Q: What does PBEsol+DMFT give for ferric sulfide (Fe2S3) [R-3]?
A: The Sommerfeld coefficient γ is 25.960 mJ/(mol K²).

Q: What does r²SCAN give for AgF4Hg [I4/mcm]?
A: The CV,m at 50 K is 40.8 J/(mol K), the CV,m at 100 K is 82.8 J/(mol K), the CV,m at 200 K is 121.8 J/(mol K), the CV,m at 298 K is 135.0 J/(mol K), the CV,m at 600 K is 145.8 J/(mol K) and the CV,m at 1000 K is 148.2 J/(mol K).

Task: estimate the r²SCAN result for SrNiIrSi2 [I-4m2].
Answer: E_hull 42 meV atom⁻¹, cohesive energy 5.31 eV per atom, N(EF) 0.48 per eV per atom, bare Sommerfeld coefficient 5.65 mJ/(mol K²), theoretical density 7.56 g/cm³ and formation energy with SOC -0.724 eV per atom

Q: What does PBEsol+DMFT give for Se10Sn4V [C2/m]?
A: The Sommerfeld coefficient γ is 38.19 mJ/(mol K²).